Calculated properties

r2SCAN with HSE06 band edges gives chlorine on the oxygen site in alpha-bismuth oxide (space group P2_1/c) (site 4e at 0.27 0.55 0.37, in the growth that favours it most) (remark: further charges may be stable) a midgap formation energy of 1.35 eV. r2SCAN+rVV10 predicts that CaCl2(100) [Pnnm] on Sb2TeSe2(0001) [R3m] has a separation work of 0.13 J/m2 and a minimum interfacial distance of 3.55 Å. r2SCAN+rVV10 predicts that NH4Li(NH3)4PNH2S3·NH3 (space group P-1) has a bulk modulus of 15 GPa. r2SCAN+U gives CaV4O9 (space group P4/n) (at 300 K) a κph ∥ a of 10 W m-1 K-1, a lattice thermal conductivity κl in the b direction of 10 W m-1 K-1 and a lattice thermal conductivity κl in the c direction of 4.4 W m-1 K-1. r²SCAN gives Eu2PdGe (space group Amm2) a V/N of 26.1 A^3/atom. r2SCAN+D3(BJ)-ATM+SOC predicts that La6GeTe3S2 (space group C2/m) has a density of states N(E) averaged over approximately EF ± 0.4 eV of 0.459 states/eV per atom. r2SCAN with spin–orbit coupling gives LaY2In3Te6 (space group C2/m) (remark: The undoped crystal's own electrons and holes change the coefficient by 10 μV/K or more up to 10¹⁸ per cm³ at 300 K, up to 10¹⁹ at 600 K and up to 10¹⁹ at 900 K, and the second set's often at heavier doping and lower temperature too. Those values hang on the gap, and on giving electrons and holes the same relaxation time. r2SCAN usually makes a gap too narrow. HSE06 gives these bands a gap of 0.28 eV) a σ/τ (undoped, best-conducting axis, 300 K) of 0.084 ×10¹⁸ per Ω m s, a σ/τ (undoped, best-conducting axis, 600 K) of 1.1 ×10¹⁸ per Ω m s, a σ/τ (undoped, best-conducting axis, 900 K) of 2.9 ×10¹⁸ per Ω m s, an intrinsic conductivity per relaxation time σ/τ at 300 K along the second most conductive axis of 0.078 ×10¹⁸ per Ω m s, an intrinsic conductivity per relaxation time σ/τ at 600 K along the second most conductive axis of 1.0 ×10¹⁸ per Ω m s and an intrinsic conductivity per relaxation time σ/τ at 900 K along the second most conductive axis of 2.8 ×10¹⁸ per Ω m s. r²SCAN predicts that SrIrAl5 (space group P4/mmm) has a CIE L* of 80, a redness (a*) of 2, a CIELAB b* of 5 and a C*ab of 5. MS1 predicts that titanium orthosilicate (space group I4_1/a) has a V/N of 8.9 A^3/atom. r2SCAN+rVV10 predicts that HgSbAs (space group P3m1) has an ε2^inter(3 eV) of 16 and an ε2^inter(5 eV) of 4.3. r2SCAN+rVV10 gives Se-Si glass (39 at.% Si, balance Se) (remark: a learned potential made the glass) a mass density ρm of 3.116 g/cm3, a Young's modulus of 14.907 GPa, a mean coordination number (MCN) of 2.780, an avg. bond length of 2.300 Å and an E_form of -0.351 eV per atom. r²SCAN predicts that CaScIn2 (space group Fm-3m) has a Drude plasma frequency of 4.48 eV, a Fermi-surface rms average of vF of 6.16 ×10⁵ m/s and a ρ·λ of 15.8 ×10⁻¹⁶ Ω m². r2SCAN with spin–orbit coupling predicts that conduction-band electrons in tantalum pentoxide (space group Cm) has a maximum S²σ/τ at 300 K of 8.2 ×10¹⁰ W/(m K² s), a maximum S²σ/τ at 600 K of 11 ×10¹⁰ W/(m K² s) and a maximum S²σ/τ at 900 K of 12 ×10¹⁰ W/(m K² s). r2SCAN+rVV10 gives La3CSb (space group Cmcm) a Drude plasma frequency of 1.68 eV, a Fermi-surface rms average of vF of 2.18 ×10⁵ m/s, a ρ·λ of 41.6 ×10⁻¹⁶ Ω m², a lowest plasma frequency ωp of 1.32 eV, a Drude plasma energy (maximum over directions) of 1.84 eV and a product of resistivity and electron mean free path along the most favourable axis of 35.0 ×10⁻¹⁶ Ω m². HSE06 predicts that a zinc–zinc defect pair (Zn(Ga)–Zn(Ga)) in β-gallium oxide (space group C2/m) has a binding energy of the complex ((Zn(Ga)-Zn(Ga))^{0} from Zn(Ga)^{0} + Zn(Ga)^{0}, > 0 is attractive) of 0.70 eV, a binding energy of the complex ((Zn(Ga)-Zn(Ga))^{-1} from Zn(Ga)^{-1} + Zn(Ga)^{0}, > 0 is attractive) of 0.35 eV and a binding energy of the complex ((Zn(Ga)-Zn(Ga))^{-2} from Zn(Ga)^{-1} + Zn(Ga)^{-1}, > 0 is attractive) of -0.38 eV. r2SCAN with HSE06 band edges predicts that the fluorine self-interstitial in barium tetrafluoroborate (space group C2/m) has a transition level ε(0/+1) measured from the VBM of 1.61 eV, a transition level ε(0/+1) measured down from the CBM of 9.01 eV, a transition level ε(−1/0) measured from the VBM of 3.19 eV and a transition level ε(−1/0) measured down from the CBM of 7.43 eV. r2SCAN+rVV10 predicts that Fd-3m ZnGa2O4(100) on I-42d CdSnAs2(100) has a minimum interfacial distance of 2.17 Å. PET-MAD-S 1.6 (machine-learned potential) gives Pb2Mg2SnSe5 (space group R3m) a frequency of the lowest Γ-point optical mode (negative values denote imaginary frequencies) of 20.37 cm-1. r²SCAN predicts that Rb2LiCu3F12 (space group R-3m) has a magnetic moment of 0.00 μB per atom. r²SCAN gives Ba8Si (space group I4/mmm) a Drude plasma frequency of 1.69 eV, a Fermi-surface rms average of vF of 2.45 ×10⁵ m/s, a ρ·λ of 44.5 ×10⁻¹⁶ Ω m², a lowest plasma frequency ωp of 1.60 eV, a Drude plasma energy (maximum over directions) of 1.86 eV and a product of resistivity and electron mean free path along the most favourable axis of 37.8 ×10⁻¹⁶ Ω m². r²SCAN predicts that YNiAuSi2 (space group I-4m2) has a bulk modulus of 138 GPa. r2SCAN+rVV10 with HSE06 band edges predicts that Pm-3m SrTiO3(100) on I41/a SrMoO4(001) has a valence band discontinuity ΔEv (positive if higher in SrTiO3) of 2.01 eV and a conduction band discontinuity ΔEc (positive if higher in SrTiO3) of 0.165 eV. r2SCAN+rVV10 predicts that Mo(110) [Im-3m] on Co2MnAl(110) [Fm-3m] has a separation work of 5.05 J/m2, a minimum interfacial distance of 2.45 Å and a CPD of -0.30 eV. r2SCAN with HSE06 band edges predicts that interstitial hydrogen in GeAt4O12 (space group P-1) has an unpaired-spin count for q = +1 of 0.00, an unpaired-spin count for q = 0 of 1 and an unpaired-spin count for q = -1 of 0.00. r2SCAN with HSE06 band edges predicts that iron on the aluminum site in delafossite silver aluminate (space group R-3m) has a transition level ε(0/+1) measured down from the CBM of 1.98 eV and a transition level ε(−1/0) measured from the VBM of 2.67 eV. r²SCAN gives W3Rh3Pt2 (space group Pmmm) an unscreened plasma energy of the conduction electrons of 3.99 eV, a lowest bare plasma energy over all polarisations of 3.50 eV, a lowest-energy plasmon of 13.55 eV, a plasmonic quality factor −ε1/ε2 at 633 nm of 0.16, an αs (opaque sample) of 32 % and a VLT (10 nm film) of 11 %. PBEsol predicts that BaIn2TeSe3 (space group C2) (-1% biaxial strain in the (100) plane) has a V/N of 31.4 A^3/atom. r²SCAN gives LiSi6N4 (space group Cc) (remark: with a line 94% as strong at 973 cm⁻¹) a dominant Raman peak position (shifts > 50 cm⁻¹) of 476 cm-1. r²SCAN predicts that the (11-22) surface of Y5Ge3 (space group P6_3/mcm) has an E_surf of 1.23 J/m2. r2SCAN shifted to the HSE06 gap gives K3CuPd2F9 (space group C2/m) a n (λ = 589 nm, E at 31° to a) of 1.90, a refractive index nb at 589 nm of 1.96 and a principal index of refraction at λ = 589 nm with vibration direction 33° from c of 1.97. r2SCAN with HSE06 band edges predicts that Mg on Tb's site in TbPO4 (space group I41/amd) (remark: further charges may be stable; 4f levels left out) has a transition level ε(−1/0) measured from the VBM of 1.36 eV and a transition level ε(−1/0) measured down from the CBM of 6.52 eV. r²SCAN predicts that ScAgZn2 (space group Fm-3m) has a modulus of elasticity in shear of 41.3 GPa, a Young's modulus of 108 GPa, a lateral contraction ratio ν of 0.31, a mass per unit volume of 7.19 g/cm3, an inverse volume compressibility of 96.0 GPa and a universal anisotropic index of 2.6.